{"compound": "Mg2Sc2Cu3Zn", "space_group": "P-4m2", "method": "DFT-r2SCAN", "resistivity from phonons at 300 K (in the basal plane) [μΩ cm]": 18.01, "resistivity from phonons at 300 K (along c) [μΩ cm]": 18.10, "electron-phonon coupling constant λ": 0.410, "electrons' mean free path at 300 K [nm]": 6.303}
{"compound": "SrRhGa4", "space_group": "Pmma", "method": "DFT-r2SCAN", "density [g/cm³]": 6.71, "energy above competing phases [meV/atom]": 41, "cohesive energy [eV/atom]": 3.66, "states at Fermi level [per eV per atom]": 0.27}
{"compound": "tetragonal Zn5Se4S", "space_group": "I-4", "method": "an optimally tuned hybrid (PBE-based, with a spin-orbit correction)", "theoretical excess of the least direct gap over the band gap, by the optimally tuned hybrid [eV]": 0.00}
{"compound": "tetragonal Zn2TeS", "space_group": "P-4m2", "method": "DFT-r2SCAN", "remark": "signs depend on the cell's orientation", "electrons' part of the Pockels coefficient (r51) [pm/V]": -2.04, "electrons' part of the Pockels coefficient (r13) [pm/V]": -2.04}
{"compound": "tetragonal GaZn2Pd4Hf", "space_group": "P4/mmm", "method": "DFT-r2SCAN", "mean Bader charge (Hf) [e]": 1.80, "mean Bader charge (Pd) [e]": -0.75, "mean Bader charge (Zn) [e]": 0.33, "mean Bader charge (Ga) [e]": 0.56}
{"compound": "triclinic InAg3Cu", "space_group": "P-1", "method": "DFT-r2SCAN", "formation energy [eV per atom]": 0.0}
{"compound": "rhombohedral SnLa2CaO6", "space_group": "R-3", "method": "DFT-r2SCAN", "shear modulus [GPa]": 55.8, "Young's modulus [GPa]": 143, "Poisson ratio": 0.28, "density [g/cm³]": 6.11, "hydrostatic bulk modulus [GPa]": 109, "universal anisotropy index": 0.75}
{"compound": "tetragonal ZnRhNi2C", "space_group": "P4/mmm", "method": "DFT-r2SCAN", "states at the Fermi level [per eV per atom]": 0.71}
{"compound": "orthorhombic CuLuSrS3", "space_group": "Cmcm", "system": "Mg_Cu, in the growth regime where the defect forms most readily", "method": "r2SCAN with HSE06 band edges", "formation energy with Fermi level at valence band top (charge +1) [eV]": -0.24, "formation energy with Fermi level at valence band top (charge 0) [eV]": 1.99}
{"compound": "monoclinic Mg2CaAsP", "space_group": "P2/c", "method": "DFT-r2SCAN", "hole mass in the heaviest direction [mₑ]": 1.19, "holes' distance to the next band at their edge [eV]": 0.14, "holes' least distance to the next band, among the states near their edge [eV]": 0.06, "distance from the holes' edge to the other spin's [eV]": 0.00}
{"compound": "orthorhombic Cu4SrSi2", "space_group": "Cmmm", "method": "DFT-r2SCAN", "field gradient Vzz (Sr) [×10²¹ V/m²]": 0.49, "field gradient's asymmetry (Sr)": 0.10, "quadrupole coupling size (Sr) [MHz]": 3.59, "highest NQR line (Sr) [MHz]": 0.598, "field gradient Vzz (Si) [×10²¹ V/m²]": 3.30, "field gradient's asymmetry (Si)": 0.01}
{"compound": "tetragonal Ga2InScN4", "space_group": "I-4", "method": "DFT-r2SCAN", "formation energy [eV per atom]": -0.8}
{"compound": "orthorhombic Zn11Yb3", "space_group": "Immm", "method": "DFT-r2SCAN", "bulk modulus [GPa]": 73}
{"compound": "rhombohedral VTi3S6", "space_group": "R-3", "method": "DFT-r2SCAN", "electrons per atom (filled shells, Ti 3d)": 2.7, "band centre from the Fermi level (filled shells, Ti 3d) [eV]": -3.29, "electrons per atom (filled shells, V 3d)": 3.8, "band centre from the Fermi level (filled shells, V 3d) [eV]": -2.05, "electrons per atom (filled shells, S 3p)": 4.6, "band centre from the Fermi level (filled shells, S 3p) [eV]": -4.07}
{"compound": "cubic ZrFr2I6", "space_group": "Fm-3m", "method": "r2SCAN+rVV10", "electron density of states mass [m_e]": 4.3, "effective density of conduction states at 300 K [per cm³]": 2.3e+20, "distance to the next conduction band [eV]": 0.00, "hole mass [m_e]": 1.2, "hole density of states mass [m_e]": 4.7, "effective density of valence states at 300 K [per cm³]": 2.6e+20}
{"compound": "Pb4S3Se", "space_group": "P21/m", "system": "(010) surface, 10.5 Å film", "method": "DFT-PBEsol", "surface energy [J/m²]": 0.5}
{"compound": "monoclinic BiRbGeS4", "space_group": "P21/c", "system": "after r2SCAN+rVV10 structural relaxation", "method": "G0W0 from r2SCAN", "theoretical least direct gap [eV]": 3.07}
{"compound": "orthorhombic strontium magnesium tetrafluoride", "space_group": "Cmc21", "system": "electron transport", "method": "HSE06+SOC", "highest power factor over relaxation time (300 K) [×10¹⁰ W/(m K² s)]": 3.1, "highest power factor over relaxation time (600 K) [×10¹⁰ W/(m K² s)]": 8.7, "highest power factor over relaxation time (900 K) [×10¹⁰ W/(m K² s)]": 16}
{"compound": "rhombohedral MnMgBi2O6", "space_group": "R3", "method": "r2SCAN+U", "nearest neighbours (Mn–O) [Å]": 1.90, "nearest neighbours (Mg–O) [Å]": 2.01, "nearest neighbours (Bi–O) [Å]": 2.31}
{"compound": "monoclinic AgFrPS3", "space_group": "C2/m", "method": "r2SCAN+rVV10", "mean electron effective mass [electron masses]": 0.51}
{"compound": "Al0.0625Ga0.9375P0.6875Sb0.3125/AlAs on GaAs(001)", "method": "HSE06+SOC", "hole barrier from the first layer into the second [eV]": 0.755, "theoretical first layer's gap [eV]": 1.461, "theoretical second layer's gap [eV]": 1.971}
{"compound": "Y8Sn3GeTe4", "space_group": "R-3m", "method": "r2SCAN+rVV10", "reflectance (450 nm) [%]": 35, "reflectance (550 nm) [%]": 36, "reflectance (633 nm) [%]": 39, "reflectance (650 nm) [%]": 39}
{"compound": "a-SiO2-MgO (molar ratio 52:48)", "method": "DFT-r2SCAN", "remark": "a learned potential made the glass", "static dielectric constant": 6.754}
{"compound": "trigonal Zn12Au7Sc2", "space_group": "P-3", "method": "DFT-r2SCAN", "mean Bader charge (Sc) [e]": 1.65, "mean Bader charge (Au) [e]": -1.10, "mean Bader charge (Zn) [e]": 0.37}
{"compound": "trigonal carborundum", "space_group": "P-3m1", "method": "DD-RSH-CAM", "theoretical band gap [eV]": 2.2, "experimental value": "SiC (phase not stated): band gap = 3.0 eV (298 K)"}
{"compound": "cubic H4PF", "space_group": "P-43m", "method": "AFQMC", "cohesive energy [eV/atom]": 2.796}
{"compound": "Mg4PdSn", "space_group": "C2/c", "method": "DFT-r2SCAN", "permittivity at 633 nm (ε1)": -14, "permittivity at 633 nm (ε2)": 26}
{"compound": "Nb10Si7", "space_group": "P-31m", "method": "PET-OMat-S (machine-learned potential)", "formation energy [eV per atom]": -0.6}
{"compound": "SnO(001) (P4/nmm) on ZnO(11-20) (P63mc)", "method": "r2SCAN+rVV10", "work of separation [J/m²]": 0.79, "shortest distance across [Å]": 2.70, "interface dipole [eV]": -1.16}
{"compound": "tetragonal Al2TeO6", "space_group": "P42/mnm", "system": "evaluated at temperature T = 300 K", "method": "DFT-r2SCAN", "lattice thermal conductivity within one 100 nm grain (a) [W/(m K)]": 16, "lattice thermal conductivity within one 100 nm grain (b) [W/(m K)]": 16, "lattice thermal conductivity within one 100 nm grain (c) [W/(m K)]": 17}
{"compound": "tetragonal AlZn2AgSe4", "space_group": "I-42m", "method": "r2SCAN+SOC", "undoped carriers of each sign (900 K) [per cm³]": 1.8e+15}
{"compound": "hexagonal Sc3SiC3", "space_group": "P63mc", "method": "DFT-r2SCAN", "net magnetic moment [μB per atom]": 0.0}